r²SCAN predicts that Sc6IrO12 [R-3, #148] has a bulk modulus of 178 GPa.